Zn3SeTe2 (space group C222, no. 21) | PBEsol | volume of the conventional unit cell 620.6 Å³ | number of atoms in the cell 24 | volume per atom 25.86 Å³
defect chalcopyrite cadmium indium telluride (space group I-4, no. 82) | WC | conventional cell volume 478.6 Å³ | number of atoms in the cell 14
CaIn2PbI6 (space group R3, no. 146) | r²SCAN | unit cell volume (hexagonal axes, Z = 3) 1355 Å³ | volume per atom 45.17 Å³
V6CrCo (space group Cmmm, no. 65) | r²SCAN | cell volume V 199.0 Å³ | number of formula units Z 2
TiV4Mo (space group Cmmm) | TM | cell volume V (Z = 2) 170.6 Å³
Rb2NaMnF6 (space group I4/mmm) | r²SCAN | unit cell volume (20 atoms) 300.3 Å³ | volume per atom 15.01 Å³
ZrPtPd2 (space group Cmcm, no. 63) | PBEsol | unit-cell volume 252.2 Å³ | number of atoms in the cell 16
SrAl2Si2 (space group P-3m1, no. 164) | AM05 | unit cell volume 110.6 Å³ | number of formula units Z 1 | volume per atom 22.13 Å³